Computed values

PBE gives Zn₂AsBr (P3m1, No. 156) a volume of the conventional unit cell (4 atoms) of 110.1 Å³.
PET-OMAD-S (machine-learned potential) gives orthorhombic Ag₃Sn a volume of the conventional unit cell (8 atoms) of 144.8 Å³.
PBEsol predicts that YZrFeGe₂ (C2/m, No. 12) has a unit cell volume of 354.2 Å³ and a number of atoms in the cell of 20.
PBEsol gives Ba₆NiAu (P3̄1c, No. 163) a unit cell volume (Z = 2) of 750.8 Å³ and a volume per atom of 46.92 Å³.